* Na3Pa2PuTe6 (space group C2/m): r2SCAN+rVV10 volume 31.7 Å³/atom
* Sc6Mg5Tl (space group Cmmm): r2SCAN volume 23.0 Å³/atom